| formula | space group | functional | remark | top optical phonon [cm-1] |
|---|---|---|---|---|
| BiSc2IrO8 | #65 | r2SCAN | without LO-TO splitting | 759 |